Within PBEsol, In₂PbP₂ (space group Cmcm) is found to have a volume of the unit cell (20 atoms) of 487.0 Å³ and a volume per atom of 24.35 Å³.
Within r2SCAN, dolomite-type MgSn(BO₃)₂ is found to have a volume of the unit cell (hexagonal axes, Z = 3) of 287.7 Å³.
BaAg₂GeS₄ (space group I-42m) was studied in r2SCAN, where its volume of the unit cell equals 379.5 Å³, its number of formula units Z equals 2 and its volume per atom equals 23.72 Å³.
Within PBEsol, ordered Hf₀.₅Zr₀.₅O₂ (space group I4₁/a) is found to have a volume of the unit cell of 263.9 Å³ and a number of atoms in the cell of 24.
Hg₂Mg₂Se₃Te (space group P-4m2) was studied in MS1, where its volume of the unit cell equals 233.4 Å³ and its number of formula units Z equals 1.
CsLi₆BiO₆ (space group R-3m) was studied in MACE-MPA-0 (machine-learned potential), where its volume of the unit cell (hexagonal axes, 42 atoms) equals 495.2 Å³.
RuIr (space group P4/mmm) was studied in MACE-MPA-0 (machine-learned potential), where its volume of the unit cell equals 28.40 Å³ and its number of formula units Z equals 1.
HgZnO2 (space group R3m) was studied in SevenNet-l3i5 (machine-learned potential), where its volume of the unit cell (hexagonal axes) equals 182.7 Å³, its number of atoms in the cell equals 12 and its volume per atom equals 15.22 Å³.